DFT results

With r²SCAN+U, we obtain for Ho2CrO5 (C2/c, monoclinic) a cell volume of 870.4 Å³, a number of formula units Z of 8 and a volume per atom of 13.60 Å³.
Calculations on cubic BaSnO3 with r2SCAN yield a volume of the unit cell (Z = 1) of 70.49 Å³.
With MACE-MPA-0 (machine-learned potential), we obtain for Tl3NbS2Se2 (Fmm2) (remark: doubtful: it relaxed to a cell whose proportions differ from the given one's by over 8%) a unit cell volume of 963.8 Å³, a number of atoms in the cell of 32 and a volume per atom of 30.12 Å³.
Calculations on C28H24N2O4S2 (P-1, triclinic) with r²SCAN+rVV10 yield a cell volume V of 592.2 Å³ and a number of formula units Z of 1.